Simulation summary

| Formula | Space group | System | Method | Remark | Result | experiment |
|---|---|---|---|---|---|---|
| Rh6BSb2 | C2/m | 121Sb Mössbauer spectrum | r2SCAN | - | Sb isomer shift relative to InSb 1.88 mm/s; Sb quadrupole interaction eQV_zz 2.66 mm/s; EFG Vzz (Sb) -6.07 ×10²¹ V/m²; η of the EFG at Sb 0.21 | - |
| Ac2CdMnO6 | C2/m | - | r2SCAN+U | - | number of 4d electrons per cadmium atom in filled states 9.9; occupied Cd 4d band center relative to the valence band maximum -6.68 eV; number of 3d electrons per manganese atom in filled states 4.8; occupied Mn 3d band center relative to the valence band maximum -3.47 eV; number of 6d electrons per actinium atom in filled states 1.1; occupied Ac 6d band center relative to the valence band maximum -2.45 eV | - |
| Zn4O2NF | P21/m | - | r2SCAN | - | crystal density 5.15 g cm⁻³; formation energy with respect to competing phases 30 meV/atom; cohesive energy (E_coh) 3.45 eV/atom | - |
| orthorhombic BeSiN2 | Pna21 | Fe incorporated on the Be sublattice | r2SCAN with HSE06 band edges | - | transition level ε(+2/+1) measured from the VBM 0.27 eV; transition level ε(+2/+1) measured down from the CBM 6.23 eV; transition level ε(+1/0) measured from the VBM 2.71 eV; transition level ε(+1/0) measured down from the CBM 3.79 eV; transition level ε(0/-1) measured from the VBM 4.81 eV; transition level ε(0/-1) measured down from the CBM 1.69 eV | - |
| Sr2CuTiS5 | Cmc21 | - | r2SCAN | - | ⟨V_Bader⟩(Sr) 18.0 Å³; ⟨V_Bader⟩(Cu) 12.7 Å³; ⟨V_Bader⟩(Ti) 9.3 Å³; ⟨V_Bader⟩(S) 27.0 Å³ | - |
| Sc3CSb | Pm-3m | - | r2SCAN | - | Sc–C nearest-neighbor distance 2.26 angstrom; Sc–Sb nearest-neighbor distance 3.19 angstrom | - |
| V3O5 | P2/c | - | r2SCAN+U | - | energy above the convex hull 0.0 meV/atom; crystal density 4.69 g cm⁻³ | density 4.72 g/cm³ (low-temperature phase, 298 K, calculated from X-ray cell) |
| amorphous Ge0.25Se0.75 | - | - | r2SCAN+rVV10 | a learned potential made the glass | electronic dielectric constant 6.38; static dielectric constant 8.53 | - |